r²SCAN gives monoclinic Pb2NbO2(SeO3)2Cl (space group P21) an effective mass of electrons of 1.70 m₀.

r²SCAN gives tetragonal Y7Ni16 (space group I-42m) a shortest Ni–Ni bond length of 2.40 Å and a NN Y–Ni separation of 2.75 Å.

r2SCAN+U+rVV10 gives MnF4 (space group P21/c) a Néel temperature of 6.3 K, a TMF of 11 K, a Curie-Weiss temperature θCW of -4.0 K, a width of the magnon spectrum of 2.6 meV, a maximum spin-wave velocity of 0.50 km s⁻¹ and a slowest magnon speed of 0.32 km s⁻¹. Experimentally, MnF4 (amorphous) has a Curie-Weiss temperature of -10 K (90 to 295 K, magnetic susceptibility).

r²SCAN gives orthorhombic ScRuAuZn (space group Pmmm) a ρ × λ (worst axis) of 31.6 ×10⁻¹⁶ Ω m².

r2SCAN+rVV10 predicts that Al2SbAs (space group P-4m2) has a shear modulus of 37.5 GPa, an elastic modulus (E) of 94.6 GPa, a Poisson's ratio ν of 0.26, a crystallographic density Dx of 4.03 g/cm3, a bulk modulus of elasticity of 65.9 GPa and a universal anisotropy of 0.48.

r²SCAN gives cubic Sc4PdGa12 (space group Im-3m) an imaginary part of the interband dielectric function at 3 eV of 18 and an imaginary part of the interband dielectric function at 5 eV of 9.9.

r2SCAN+rVV10 predicts that amorphous Si67B21H12 at 2.285 g/cm³ (remark: a learned potential made the glass) has a pressure of 0.8 GPa.

r²SCAN gives orthorhombic NiPd3Hg2Al3 (space group Amm2) an average volume per atom of 16 A^3/atom.

r2SCAN+rVV10 gives tetragonal ordered CuIn0.5Al0.5Te2 (space group I-42m) an energy above the convex hull of 3 meV per atom, a cohesive energy (E_coh) of 3.45 eV per atom, a crystallographic density Dx of 5.70 g/cm3 and a DFT+SOC formation energy of -0.353 eV per atom.

r2SCAN+rVV10 gives KNdTe4 (space group P4/nbm) (at 300 K) a κph ∥ a of 1.7 W/m·K, a lattice thermal conductivity along [010] of 1.7 W/m·K and a lattice thermal conductivity along the c axis of 0.62 W/m·K.

r²SCAN gives tetragonal Mg2Ag2Zn5Al (space group P4/mbm) a perceptual lightness L* of 91, a color coordinate a* of 1, a color parameter b* of 0.00 and a colour coordinate C* (CIELAB) of 1.

r2SCAN+rVV10 predicts that trigonal Hg2MnTe3 (space group P3m1) has a NN Mn–Te separation of 2.72 Å and a NN Hg–Te separation of 2.81 Å.

HSE predicts that hexagonal DyY2In3O9 (space group P63cm) has an average volume per atom of 14 A^3/atom.

r²SCAN predicts that monoclinic Hf5C4O (space group C2/m) has a reflectance at a wavelength of 450 nm of 31 %, a reflectance at a wavelength of 550 nm of 29 %, a reflectance at a wavelength of 633 nm of 32 % and a reflectance at a wavelength of 650 nm of 33 %.

r2SCAN+rVV10 gives triclinic C11H9NO4 (space group P-1) an average atomic basin volume of carbon from Bader analysis of 8.8 Å^3, an average atomic basin volume of hydrogen from Bader analysis of 4.9 Å^3, an average atomic basin volume of oxygen from Bader analysis of 17.2 Å^3 and an average atomic basin volume of nitrogen from Bader analysis of 12.7 Å^3.

PET-OMAD-S (machine-learned potential) gives tetragonal YAuCu (space group I4mm) an arithmetic mean of the Voigt and Reuss shear moduli of 32.31 GPa, a Young's modulus E in the Hill approximation of 87.42 GPa, an elastic stiffness c11 of 120.5 GPa, an elastic stiffness c12 of 76.53 GPa, an elastic stiffness c13 of 86.54 GPa and an elastic stiffness c33 of 169.9 GPa.

r²SCAN gives KRb3Cl4F4 (space group Amm2) a wavenumber of the lowest-lying optical phonon at the Brillouin zone centre (negative if imaginary) of 46.93 cm⁻¹.

r2SCAN+rVV10 predicts that monoclinic C13H15FN2O2 (space group C2/c) has a ΔHf of -0.3 eV per atom.

r2SCAN+rVV10 with HSE06 band edges predicts that Fm-3m Cs2PtCl6(100) on I-43d Bi4Ge3O12(100) has a valence band step from Bi4Ge3O12 to Cs2PtCl6 of 0.670 eV and a conduction band step from Bi4Ge3O12 to Cs2PtCl6 of -0.757 eV.

HSE predicts that tetragonal K2MnBr5 (space group I4mm) has a maximum absolute local magnetic moment on Mn (atomic-sphere integration) of 3.96 Bohr magnetons.

r2SCAN+rVV10 predicts that Sc2MnRu2Sn (space group C2/m) has a total magnetic moment per atom of 0.5 Bohr magnetons per atom.

HSE06 + SOC predicts that electrons in Cr2ZrO8 (space group P-3m1) has a highest power factor normalised by the relaxation time at 300 K of 13 ×10¹⁰ W/(m K² s), a highest power factor normalised by the relaxation time at 600 K of 34 ×10¹⁰ W/(m K² s) and a highest power factor normalised by the relaxation time at 900 K of 51 ×10¹⁰ W/(m K² s).

HSE gives interstitial F (F_i) diffusion in cubic GaSb (space group F-43m) (zinc-blende, charge state -1) a migration barrier in all three dimensions of 0.67 eV.

PBEsol + SOC predicts that Zr5CuBi3 (space group P63/mcm) has a phonon energy ħω below which 50% of the resistivity ρ(77 K) arises of 10 meV.

r2SCAN+rVV10 with HSE06 band edges predicts that a F atom occupying a Se lattice site in rhombohedral ordered Cd0.8Zn0.2Se (space group R3m) (3a (0, 0, 0.65), allowed μi giving the lowest defect ΔHf) (remark: further charges may be stable) has a formation energy at the VBM for charge state +1 of -0.09 eV and a formation energy at the VBM for charge state -1 of 2.85 eV.

r2SCAN+rVV10 gives monoclinic MnGaP2O8 (space group C2) an average volume per atom of 13 A^3/atom.

HSE06+D3 predicts that orthorhombic Sm2S3 (space group Pnma) has a crystallographic density Dx of 6.06 g/cm3 and a formation energy ΔEcp relative to the most competing phases of -80 meV per atom. Experimentally, it has a density of 5.84 g/cm³ (orthorhombic).

r²SCAN predicts that the (40-1) surface of Y3Pt4Al7 (space group C2/m) has an E_surf of 1.6 J m-2.

r²SCAN gives a random substitutional alloy of Ru0.733Fe0.267Si (space group Pm-3m) an E_mix of 36.9 meV per atom, a ΔH_mix/[x(1 − x)] of 0.377 eV per shared site, a crystallographic density Dx of 8.20 g/cm3 and an excess volume relative to Vegard's law of 1.0 %.

r2SCAN+rVV10 gives orthorhombic Fr4RbBr5 (space group Immm) an average volume per atom of 48 A^3/atom.

r²SCAN gives orthorhombic LaAu6Zn6 (space group Immm) a La 5d PDOS at EF (states/eV/La atom) of 0.78, a La 4f PDOS at EF (states/eV/La atom) of 0.073, an Au 5d PDOS at EF (states/eV/Au atom) of 0.062 and a Zn 3d PDOS at EF (states/eV/Zn atom) of 0.007.

r²SCAN predicts that hexagonal Ta2PtGa3 (space group P63/mmc) has an average atomic basin volume of tantalum from Bader analysis of 16.4 Å^3, an average atomic basin volume of platinum from Bader analysis of 20.3 Å^3 and an average atomic basin volume of gallium from Bader analysis of 13.0 Å^3.